crystal	symmetry	method	cell volume [Å³]	number of atoms in the cell
ZnCuRhY	F-43m, #216	HSE06	271.3	16